Computed values

* FeNi3Pt4 intermetallic [I4/mmm]: r2SCAN nearest neighbours (Ni–Pt) 2.62 Å, nearest neighbours (Fe–Pt) 2.63 Å
* AgSeS [R3m]: r2SCAN nearest neighbours (Se–S) 2.16 Å, nearest neighbours (Ag–S) 2.64 Å
* Zr5TaRu4 intermetallic [P4/mmm]: r2SCAN nearest neighbours (Zr–Ru) 2.81 Å, nearest neighbours (Zr–Ta) 2.99 Å
* Y10FeCd3 [P63/mmc]: r2SCAN nearest neighbours (Y–Fe) 2.75 Å, nearest neighbours (Y–Cd) 3.10 Å
* Sr4MnTaO8 (strontium manganese tantalum oxide) [Cmmm]: r2SCAN+U nearest neighbours (Mn–O) 1.94 Å, nearest neighbours (Ta–O) 1.96 Å, nearest neighbours (Sr–O) 2.42 Å
* Ba2CeZrS6 (barium cerium zirconium sulfide) [P21/c]: r2SCAN+rVV10 nearest neighbours (Zr–S) 2.54 Å, nearest neighbours (Ce–S) 2.68 Å, nearest neighbours (Ba–S) 3.16 Å
* ScNi3Zn2 [P6/mmm]: r2SCAN nearest neighbours (Ni–Zn) 2.39 Å, nearest neighbours (Sc–Zn) 2.86 Å
* Sc3HfTi2N6 (scandium hafnium titanium nitride) [C2/m]: r2SCAN nearest neighbours (Ti–N) 2.16 Å, nearest neighbours (Hf–N) 2.19 Å, nearest neighbours (Sc–N) 2.21 Å